compound, space group, method, remark, result, experimental value
rhombohedral Ra2PI, #166, r²SCAN+rVV10, -, energy above hull (E_hull) 0.0 meV per atom; cohesive energy Ec 3.66 eV per atom; ρ_calc 5.81 g/cm^3; E_form (SOC) -1.567 eV per atom, -
monoclinic KCaCuCl4, #11, r²SCAN+rVV10, -, energy above hull (E_hull) 44 meV per atom; cohesive energy Ec 3.81 eV per atom; ρ_calc 2.78 g/cm^3, -
Tl3CeY2S6, C2/m, r²SCAN+rVV10, -, energy above hull (E_hull) 3 meV per atom; cohesive energy Ec 4.93 eV per atom; ρ_calc 5.86 g/cm^3, -
monoclinic C7H5FO2 (fluorobenzoic acid), #14, r²SCAN+rVV10, -, energy above hull (E_hull) 224 meV per atom; cohesive energy Ec 5.26 eV per atom; ρ_calc 1.58 g/cm^3, -
orthorhombic Lu3O2F5, #62, r²SCAN, -, energy above hull (E_hull) 0.0 meV per atom; cohesive energy Ec 6.57 eV per atom; ρ_calc 8.84 g/cm^3, -
tetragonal AgCdFeF6, #102, r²SCAN+U, -, energy above hull (E_hull) 37 meV per atom; ρ_calc 4.97 g/cm^3, -
monoclinic NaLiIn2I4, #10, r²SCAN+rVV10, -, energy above hull (E_hull) 54 meV per atom; cohesive energy Ec 2.65 eV per atom; ρ_calc 4.52 g/cm^3; E_form (SOC) -0.901 eV per atom, -
tetragonal ordered TlI0.5Br0.5, #123, r²SCAN+rVV10, -, energy above hull (E_hull) 46 meV per atom; cohesive energy Ec 2.70 eV per atom; ρ_calc 6.51 g/cm^3; E_form (SOC) -0.711 eV per atom, -
orthorhombic RaDyAgTe3, #63, r²SCAN+rVV10, 4f levels left out, energy above hull (E_hull) 0.0 meV per atom; ρ_calc 7.38 g/cm^3; E_form (SOC) -1.444 eV per atom, -
brannerite-type CdV2O6, C2/m, r²SCAN, -, energy above hull (E_hull) 0.0 meV per atom; cohesive energy Ec 5.35 eV per atom; ρ_calc 4.80 g/cm^3, density = 4280 kg/m³
monoclinic C5H6CdCl3N3O2, #15, r²SCAN+rVV10, -, energy above hull (E_hull) 300 meV per atom; cohesive energy Ec 4.31 eV per atom; ρ_calc 2.31 g/cm^3, -
triclinic C22H28N6O8Zn, #2, r²SCAN+rVV10, -, energy above hull (E_hull) 160 meV per atom; cohesive energy Ec 4.79 eV per atom; ρ_calc 1.71 g/cm^3, -